We ran r2SCAN meta-GGA on monoclinic BaAmP2O8 in C2/c and found that its nearest-neighbour P–O distance is 1.53 Å, its nearest-neighbour Am–O distance is 2.31 Å and its nearest-neighbour Ba–O distance is 2.78 Å.
When PbCoHBP2O9 in P-1 is calculated with HSE06 hybrid DFT, the theoretical smallest direct gap is 4.96 eV and the theoretical energy gap including spin-orbit interaction is 4.91 eV.
We ran r2SCAN + spin-orbit coupling on holes in tetragonal CaGeN2 in I-42d and found that its Seebeck coefficient S at T = 900 K and doping concentration 1e+18 cm⁻³ is 699 μV K⁻¹, its Seebeck coefficient S at T = 900 K and doping concentration 1e+19 cm⁻³ is 501 μV K⁻¹, its Seebeck coefficient S at T = 900 K and doping concentration 1e+20 cm⁻³ is 310 μV K⁻¹ and its Seebeck coefficient S at T = 900 K and doping concentration 1e+21 cm⁻³ is 160 μV K⁻¹.
We ran r2SCAN meta-GGA on Mn6Ga5Al in Cmmm and found that its compression modulus is 101 GPa.
When trigonal CoTlSbCl6 in P312 is calculated with r2SCAN+U+rVV10, the Sb-site Vzz is 1.48 ×10²¹ V/m², the η of the EFG at Sb is 0.00, the absolute value of eQV_zz/h at the antimony nucleus is 19.4 MHz, the highest nuclear quadrupole resonance frequency of antimony is 5.81 MHz, the Cl-site Vzz is -9.68 ×10²¹ V/m² and the η of the EFG at Cl is 0.59.
When the (010) surface plane of orthorhombic Be2AsN3 in Cmc2_1 is calculated with r2SCAN meta-GGA, the specific surface energy is 1.69 J/m2.
We ran r2SCAN+rVV10 on Al(110)/monolayer GaS and found that its unrelaxed work of separation W_sep is 0.310 J/m2, its height of the monolayer above the substrate surface is 2.984 Å, its work function Φ of the contact is 4.010 eV and its vacuum level shift on adding the 2D layer is 0.028 eV.
We ran r2SCAN meta-GGA on Ti4MoBi in C2/m and found that its interband contribution to ε2 at 3 eV is 21 and its interband contribution to ε2 at 5 eV is 9.6.
We ran r2SCAN+rVV10 on triclinic C5H5N2NaO4 in P-1 and found that its hole eff. mass (6° from a) is 2.6 m0, its mh* (6° from b) is 4.6 m0 and its hole effective mass at 6° from the normal to the ab plane is 28 m0.
When the (010) surface plane of orthorhombic PdK2Sb2 in Cmcm is calculated with r2SCAN meta-GGA, the specific surface energy is 0.21 J/m2.
When tetragonal MnPrSi in P4/nmm is calculated with r2SCAN meta-GGA, the volume per atom is 21.4 Å³ per atom.
When an O_{N} center in orthorhombic GaMg2PN4 in Pmn2_1 (site 2a at 0 0.66 0.67) is calculated with r2SCAN with HSE06 band edges, the unpaired-spin count for q = +1 is 0.00, the unpaired-spin count for q = 0 is 1 and the unpaired-spin count for q = -1 is 0.00.
When holes in orthorhombic ZrSrF6 in Cmme is calculated with HSE06 + spin-orbit coupling, the Seebeck coefficient S at room temperature and doping concentration 1e+18 cm⁻³ is 696 μV K⁻¹, the Seebeck coefficient S at room temperature and doping concentration 1e+19 cm⁻³ is 498 μV K⁻¹, the Seebeck coefficient S at room temperature and doping concentration 1e+20 cm⁻³ is 304 μV K⁻¹ and the Seebeck coefficient S at room temperature and doping concentration 1e+21 cm⁻³ is 141 μV K⁻¹.
We ran r2SCAN meta-GGA on monoclinic Co2Sc3Ge4 in C2/m and found that its avg. Bader charge (Sc) is 1.54 e, its avg. Bader charge (Co) is -0.44 e and its avg. Bader charge (Ge) is -0.93 e.
We ran HSE06 hybrid DFT on rhombohedral W2InLaBa3O12 in R3m and found that its theoretical band-gap energy is 4.48 eV.
When the (001) surface plane of monoclinic AlLi4SbO6 in C2 (on: cation) is calculated with r2SCAN meta-GGA, the E_ads (CO, metal/metalloid ion site) is -0.36 eV, the E_ads (H2O, metal/metalloid ion site) is -1.07 eV and the ΔΔE_ads(CO − H2O) at a metal/metalloid ion site is 0.71 eV.
We ran AM05 on tetragonal Ti2N2S in I4/mmm (remark: doubtful: the gap is so narrow that the bands may be crossed or inverted) and found that its theoretical band-gap energy is 0.13 eV.
When tetragonal Al2Ni3Mg in P4/mmm is calculated with r2SCAN meta-GGA, the reflectivity at 450 nm is 49 %, the reflectivity at 550 nm is 43 %, the reflectivity at 633 nm is 48 % and the reflectivity at 650 nm is 51 %.
We ran dielectric-dependent PBE0 on the interface between a-Al0.8Lu0.2O1.5 and 4H-SiC (remark: a learned potential made the glass) and found that its theoretical energy gap of the insulator is 6.895 eV.
We ran r2SCAN+U on triclinic VCoCsF6 in P-1 and found that its TMF is 20 K, its Curie–Weiss temperature is -39 K and its spin-wave bandwidth is 5.6 meV.
We ran r2SCAN meta-GGA on rhombohedral Hf4Y3LaO14 in R-3m and found that its volume per atom is 13.2 Å³ per atom.
When triclinic WCuO4 in P-1 is calculated with r2SCAN+U, the Cu-site Vzz is -16.1 ×10²¹ V/m², the η of the EFG at Cu is 0.03, the absolute value of eQV_zz/h at the copper nucleus is 85.4 MHz, the highest nuclear quadrupole resonance frequency of copper is 42.7 MHz, the W-site Vzz is 21.7 ×10²¹ V/m² and the η of the EFG at W is 0.94.
We ran r2SCAN meta-GGA on hexagonal Zn3Co in P6_3/mmc and found that its ρ is 8.27 g cm⁻³, its decomposition energy (negative if stable) is 58 meV per atom, its atomization energy per atom is 2.29 eV per atom and its density of states at the Fermi level is 0.40 per eV per atom.
When tetragonal Zn2YNaF8 in I422 is calculated with r2SCAN meta-GGA, the ρ is 4.45 g cm⁻³, the decomposition energy (negative if stable) is 52 meV per atom and the atomization energy per atom is 4.51 eV per atom.